Compound	Space group	Functional	Hole polaron level depth (ε_pol − E_VBM) [eV]	Hole self-trapping energy [eV]
Tl4Si5O12	C2/c, no. 15	DFT (r2SCAN)	1.70	0.673
OI-hafnium dioxide	-	DFT (r2SCAN)	1.72	0.634
Sc2Mo3O12 (scandium molybdate)	Ia-3d, no. 230	DFT (r2SCAN)	2.06	0.70